[hybrid DFT (HSE06)] amorphous La40O60, Tl_La, site-to-site average (remark: this method failed its lab check; a learned potential made the glass): effective electron–electron correlation energy U (charge state -1) = -0.96 eV
[hybrid DFT (HSE06)] amorphous Hf33.33O66.67, P_O, site-to-site average (remark: this method failed its lab check; a learned potential made the glass): effective electron–electron correlation energy U (charge state 0) = -1.10 eV
[hybrid DFT (HSE06)] amorphous Hf12.5Al25O62.5, Ga_Al, site-to-site average (remark: this method failed its lab check; a learned potential made the glass): effective electron–electron correlation energy U (charge state -1) = -1.13 eV
[hybrid DFT (HSE06)] amorphous Y40O60, Ni_i, site-to-site average (remark: this method failed its lab check; a learned potential made the glass): effective electron–electron correlation energy U (charge state +2) = 1.85 eV, effective electron–electron correlation energy U (charge state +1) = 1.11 eV
[hybrid DFT (HSE06)] amorphous Si36.36O45.45N18.18, C_i, site-to-site average (remark: this method failed its lab check in oxides; a learned potential made the glass; HSE06 spreads holes too much in silica; only 3 of 6 sites gave a value): effective electron–electron correlation energy U (charge state 0) = 2.42 eV
[hybrid DFT (HSE06)] amorphous HfSiO4, Ge on Hf's site, mean over sites (remark: this method failed its lab check; a learned potential made the glass): effective electron–electron correlation energy U (charge state -1) = -0.66 eV
[hybrid DFT (HSE06)] amorphous TiO2, interstitial Co, mean over sites (remark: this method failed its lab check; a learned potential made the glass): effective electron–electron correlation energy U (charge state +2) = 2.20 eV